DFT results

With r2SCAN, we obtain for ordered Hf₂.₅Zr₀.₅As₄ (space group I4̄, No. 82) a unit cell volume of 535.1 Å³ and a number of atoms in the cell of 28.